derived from HSE06, and from the study of self-trapping (r²SCAN, with the carrier's self-interaction removed), with any spin-orbit correction predicts that LaO<sub>9</sub>V<sub>3</sub> (space group C222<sub>1</sub>, No. 20) has a calculated band gap (including any spin-orbit correction) minus the self-trapped hole level depth of 2.81 eV.